Calculated properties

| compound | space group | system | method | remark | charge-state transition level (0/2-) referenced to the VBM [eV] |
|---|---|---|---|---|---|
| ordered Hf₀.₅Zr₀.₅O₂ | Pc, #7 | Ga_Hf-Al_Hf pair, ordered alloy phase | PBE0 | the host may rearrange around Al_Hf–Ga_Hf(0) | 2.11 |